Simulation summary

CsHS (space group I4/m) by r²SCAN+rVV10 → computed minimum direct band gap 3.81 eV
Ruddlesden-Popper Al$_{2}$Sm$_{2}$SrO$_{7}$ by HSE06 (remark: 4f levels left out) → computed minimum direct band gap 5.42 eV
hexagonal LaPO$_{4}$ by HSE06 → computed minimum direct band gap 7.04 eV; vs expt.: LaPO4 (P21/c): band gap = 8.7 eV
Ca$_{3}$AsCl$_{3}$ (space group Pm$\bar{3}$m) by HSE06 → computed minimum direct band gap 2.73 eV
MnNaO$_{2}$ (space group Pmmn) by PBE+U → computed minimum direct band gap 1.87 eV
SrIF (space group Pnma) by r2SCAN → computed minimum direct band gap 4.85 eV
Cs$_{2}$GeIF$_{5}$ (space group P$\bar{6}$) by r²SCANh → computed minimum direct band gap 4.12 eV, volumetric mass density 3.73 g/cc, E$_{hull}$ (compound itself excluded from the hull) 70 meV atom⁻¹
WNi$_{2}$ZnO$_{6}$ (space group R3) by r²SCAN+U → computed minimum direct band gap 2.94 eV
Pd$_{3}$K$_{2}$Se$_{4}$ (space group Fddd) by HSE06 → computed minimum direct band gap 1.67 eV
CuCa$_{2}$O$_{2}$F$_{2}$ (space group I4/mmm) by r2SCAN → computed minimum direct band gap 1.27 eV
Sr2BN2(N3) (space group P-6m2) by HSE06 → computed minimum direct band gap 3.61 eV
Cs2Pb2Si2O7 (space group P-3m1) by HSE06 → computed minimum direct band gap 4.50 eV